La2Ru2Ga3 (P-1); r2SCAN; abs. cross section per particle volume (small sphere in water, 400–700 nm): 14 μm²/μm³; abs. cross section per particle volume (small sphere in water, 700–1350 nm): 4.6 μm²/μm³
GdAlNb2O6 (C2, monoclinic); r2SCAN; density: 6.23 g/cm³; E_compound − E_competing phases: 38 meV per atom; atomization energy per atom: 6.84 eV atom⁻¹
AgAuGa2Te4 (I-4, tetragonal), holes in the valence band; r²SCAN + spin-orbit coupling (remark: The undoped crystal's own electrons and holes change the coefficient by 10 μV/K or more up to 10¹⁸ per cm³ at 300 K, up to 10¹⁹ at 600 K and up to 10¹⁹ at 900 K, and the second set's often at heavier doping and lower temperature too. Those values, of which some even have their sign reversed, hang on the gap, and on giving electrons and holes the same relaxation time. r2SCAN usually makes a gap too narrow. HSE06 gives these bands a gap of 0.58 eV); 300 K Seebeck coefficient when doped to 1e+18 carriers per cubic centimeter: 331 μV/K; 300 K Seebeck coefficient when doped to 1e+19 carriers per cubic centimeter: 184 μV/K; 300 K Seebeck coefficient when doped to 1e+20 carriers per cubic centimeter: 86 μV/K; 300 K Seebeck coefficient when doped to 1e+21 carriers per cubic centimeter: 32 μV/K
Ba2InAsO6 (Fm-3m, cubic); LAK; electron band mass: 0.16 m0